Computed values

ordered GeSe0.75S0.25 (P-1), native S interstitial (S_i); r2SCAN+rVV10 with HSE06 band edges (remark: further charges may be stable); zero-phonon line for electron capture in charge state +2 1.06 eV; mean energy of the phonons coupled to electron capture by a center of charge +2 11 meV
Y3Sc3IrSi2 (P-62m); r2SCAN meta-GGA; Sc–Ir nearest-neighbor distance 2.77 angstrom; Sc–Si nearest-neighbor distance 2.90 angstrom; Y–Ir nearest-neighbor distance 3.08 angstrom
K3Na2SnP3 (Cmce), P vacancy, site 16g at 0.16 0.22 0.6; r2SCAN+rVV10 with HSE06 band edges (remark: further charges may be stable); (+/2+) charge transition level above the VBM 0.02 eV; (+/2+) charge transition level below the CBM 1.81 eV; (0/+) charge transition level above the VBM 1.44 eV; (0/+) charge transition level below the CBM 0.38 eV
Mn2F5 (C2/c); r2SCAN+U; ΔEf -2.81 eV atom⁻¹
Fd-3m YRh2(110) on P2/c InTaO4(010), fit 2; r2SCAN+rVV10 with HSE06 band edges (remark: this method failed a lab check: a barrier's change between two metals on one substrate); n-SBH 1.28 eV; p-SBH 4.08 eV
Ba3O (Cmme); r2SCAN+rVV10; Fermi-level spin polarization 41 %
Sr2ZnOsO6 (P21/c); r2SCAN meta-GGA; V/N 12.4 Å3/atom
Mg4PdIn3 (P4/mmm); r2SCAN meta-GGA; Pd 4d projected DOS at the Fermi level (states/eV per Pd atom) 0.15; In 5s projected DOS at the Fermi level (states/eV per In atom) 0.11; In 5p projected DOS at the Fermi level (states/eV per In atom) 0.45
C15H13N3O4 (P21); r2SCAN+rVV10; average Bader volume per C atom 10.1 Å^3; average Bader volume per H atom 5.8 Å^3; average Bader volume per O atom 15.5 Å^3; average Bader volume per N atom 11.1 Å^3
alpha-vanadyl sulfate; r2SCAN+U+rVV10; Nv at 300 K 3.2e+20 cm⁻³; VB1–VB2 splitting in the spin channel of the VBM 0.00 eV; splitting between the highest spin-up and highest spin-down valence states 1.34 eV
ordered PbZr0.5Ti0.5O3 (R3m), Sb at the Ti position (SbTi); HSE06 hybrid DFT; (0/+) charge transition level above the VBM 3.21 eV; (0/+) charge transition level below the CBM 0.69 eV
PdPt2Cu6 (R-3m); r2SCAN meta-GGA; reflectivity (450 nm) 62 %; reflectivity (550 nm) 60 %; reflectivity (633 nm) 61 %; reflectivity (650 nm) 62 %
SrSiAs2 (I-42d), (102) surface plane; r2SCAN meta-GGA; surface energy γ 0.65 J m-2
TiSb3(PO4)6 (R3); r2SCAN+U; VB1–VB2 splitting in the spin channel of the VBM 2.87 eV
HfTa2N (P4/nmm); r2SCAN meta-GGA; calculated energy gap 0.00 eV
BaCaBiBr (R-3m), -4.5% uniaxial strain along [1-100]; r2SCAN meta-GGA; calculated energy gap 2.02 eV
Bi2ZrO5 (Pnma); r2SCAN with spin–orbit coupling; spin-orbit-induced spin splitting in the valence band 0.00 meV; spin-splitting parameter α of the valence band 0.00 eV Å; conduction-band spin splitting 0.00 meV; spin-splitting coefficient α for conduction electrons 0.00 eV Å
ordered ScHf0.5Ti0.5As2 (P2/m); r2SCAN meta-GGA; average net Bader charge per Sc atom 1.64 e; average net Bader charge per Hf atom 1.81 e; average net Bader charge per Ti atom 1.48 e; average net Bader charge per As atom -1.64 e
Hf4SnSe9Te (Cm), neutral Sn-on-Hf antisite (SnHf) (site 1 of 4), 30-atom cell, from the pure elements; r2SCAN+rVV10 (remark: doubtful: it includes the strain energy of another functional's geometry); formation enthalpy 3.66 eV
Bi7Ta3O18 (C2/m); r2SCAN meta-GGA; shear modulus μ 53 GPa; tensile modulus 132 GPa
Ba3Ta4O12 (Im-3m); r2SCAN meta-GGA; mean phonon frequency 320 cm-1; Debye temperature from the mean phonon frequency 614 K; widest gap in the phonon density of states 0 cm-1; zero-point vibrational energy 59.5 meV/atom; mass-specific isochoric heat capacity at 298 K 0.286 J/g·K
Bi4SnTe4 (C2/m), on the lattice of Y4SnTe4; r2SCAN meta-GGA; average nearest-neighbor distance ⟨dNN⟩ 3.038 angstrom; mean Bi-site bond distance (CN = 6) 3.135 angstrom
Cd2UO5 (C2/c); r2SCAN meta-GGA; maximum phonon frequency 734 cm-1; frequency of the highest longitudinal optical (LO) mode at the Γ point 734 cm-1; mean phonon frequency 280 cm-1; Debye temperature from the mean phonon frequency 537 K; widest gap in the phonon density of states 20 cm-1; zero-point vibrational energy 52.1 meV/atom
Ti3In2Al (P4/mmm), on the lattice of Sc3In2Al; HSEsol; calculated energy gap 0.00 eV
NiV2O6 (nickel metavanadate) (P-1), at 600 K; r2SCAN+U; frequency at 50% cumulative lattice thermal conductivity for 100 nm grains 83 cm-1; frequency at 90% cumulative lattice thermal conductivity for 100 nm grains 298 cm-1
BiSb (R-3m), 121Sb Mössbauer spectrum; r2SCAN+rVV10; isomeric shift of Sb referred to InSb -2.62 mm/s; antimony nuclear quadrupole coupling e²Qq 1.91 mm/s; electric field gradient Vzz at Sb -4.36 ×10²¹ V/m²; ηQ(Sb) 0.00
YSc2Se (Cmcm); r2SCAN meta-GGA; stiffness matrix element C11 131 GPa; stiffness matrix element C12 40.6 GPa; stiffness matrix element C13 49.9 GPa; stiffness matrix element C22 128 GPa; stiffness matrix element C23 35.5 GPa; stiffness matrix element C33 111 GPa
KGe2V3O9 (P63/mmc); r2SCAN+U; hole eff. mass (ab plane) 17 m_e
TiAu2Zn (Fm-3m), 197Au Mössbauer effect; r2SCAN meta-GGA; QS(Au) 0.00 mm/s
Fe6CoPt2Ni (P4mm), at 7.5 GPa; r2SCAN meta-GGA; mean density of states in a window of roughly ±0.2 eV centred on EF 0.608 states/eV per atom; spin polarization P close to the Fermi level -57.89 %; largest single-site spin moment (m_max) 3.246 Bohr magnetons
θ-alumina (C2/m), (100) surface plane, 5.7 Å film; HSE06@PBE; surface electron affinity (EA) 2.16 eV; vs expt.: Al2O3 (phase not stated): surface electron affinity = 1.92 eV
YScO2Se (P21/m); r2SCAN meta-GGA; calculated energy gap 2.70 eV